Simulation summary

RhMgCaGe₂ (I4̄m2) by r2SCAN => wavelength (dip in reflectance) 570 nm, reflectance (dip in reflectance) 38 %
Ca2La2Co (P4/mmm) by r2SCAN => wavelength (dip in reflectance) 390 nm, reflectance (dip in reflectance) 51 %
Pt₄HfCa₂Si₃ (P4̄m2) by r2SCAN => wavelength (dip in reflectance) 520 nm, reflectance (dip in reflectance) 39 %
BiSc₂O (P4/nmm) by r2SCAN => wavelength (dip in reflectance) 660 nm, reflectance (dip in reflectance) 36 %
Zn₃Cu₄Mg₂ (C2/m) by r2SCAN => wavelength (dip in reflectance) 560 nm, reflectance (dip in reflectance) 56 %
InAg₂SiTe₄ (Fmm2) by r²SCAN+rVV10 => wavelength (dip in reflectance) 650 nm, reflectance (dip in reflectance) 26 %
GaZnPdNi (F4̄3m) by r2SCAN => wavelength (dip in reflectance) 570 nm, reflectance (dip in reflectance) 40 %
ScTa5C6 (C2/m) by r2SCAN => wavelength (dip in reflectance) 470 nm, reflectance (dip in reflectance) 26 %
InCuO₃ (R3m) by r2SCAN => wavelength (dip in reflectance) 620 nm, reflectance (dip in reflectance) 25 %
Ni3S2 (R32) by r2SCAN => wavelength (dip in reflectance) 420 nm, reflectance (dip in reflectance) 46 %
AlBa₂Ge₃ (Fmmm) by r2SCAN => wavelength (dip in reflectance) 660 nm, reflectance (dip in reflectance) 32 %
niobium triselenide (NbSe₃) (P2₁/m) by r²SCAN+rVV10 => wavelength (dip in reflectance) 520 nm, reflectance (dip in reflectance) 31 %
NbTi₄C₃N₂ (R3̄m) by r2SCAN => wavelength (dip in reflectance) 560 nm, reflectance (dip in reflectance) 29 %
Ga₂Mg₃Sr₄ (C2/m) by r2SCAN => wavelength (dip in reflectance) 440 nm, reflectance (dip in reflectance) 49 %
SnYOSe₂ (P4/nmm) by r²SCAN+rVV10 => wavelength (dip in reflectance) 620 nm, reflectance (dip in reflectance) 15 %
RhRuYSi₂ (I4̄m2) by r2SCAN => wavelength (dip in reflectance) 610 nm, reflectance (dip in reflectance) 50 %
AgPt₄La₂P₃ (P4̄m2) by r2SCAN => wavelength (dip in reflectance) 720 nm, reflectance (dip in reflectance) 39 %
AlYGe₂ (I4/mmm) by r2SCAN => wavelength (dip in reflectance) 690 nm, reflectance (dip in reflectance) 47 %
Ir₃TaCa₂ (P6₃/mmc) by r2SCAN => wavelength (dip in reflectance) 440 nm, reflectance (dip in reflectance) 46 %
ZnMgCaSr (P4mm) by r2SCAN => wavelength (dip in reflectance) 610 nm, reflectance (dip in reflectance) 56 %
Co8N (Fm-3m) by r2SCAN => wavelength (dip in reflectance) 460 nm, reflectance (dip in reflectance) 51 %
Cu₄Ni₂La (I4/mmm) by r2SCAN => wavelength (dip in reflectance) 480 nm, reflectance (dip in reflectance) 48 %
Zn₈RhY₃ (R3m) by r2SCAN => wavelength (dip in reflectance) 390 nm, reflectance (dip in reflectance) 46 %
Ca3Cu2Sn3 (Cmcm) by r2SCAN => wavelength (dip in reflectance) 410 nm, reflectance (dip in reflectance) 45 %